Calculated properties

Q: What does r2SCAN meta-GGA give for ZrFe4Si2 (Cmmm)?
A: The calculated density is 6.46 g/cm3, the energy relative to competing phases is 79 meV per atom, the E<sub>coh</sub> is 5.15 eV/atom and the DOS at the Fermi level is 0.44 per eV per atom.
In experiments on ZrFe4Si2 (P42/mnm), the density is 6.63 g/cm³.

Q: What does PET-OMAD-S (machine-learned potential) give for Mo<sub>2</sub>WTa (Fm-3m)?
A: The lowest zone-center optical phonon frequency (negative if imaginary) is 161.0 cm⁻¹.

Task: estimate the r2SCAN meta-GGA result for LiScSe2 (P42/mmc).
Answer: high-frequency dielectric constant ε<sub>∞</sub> (r2SCAN) 7.38

Task: estimate the DFT (PBE) result for VWSi<sub>4</sub> (P4/mmm).
Answer: density of states within about 0.2 eV of the Fermi energy 0.319 states/eV per atom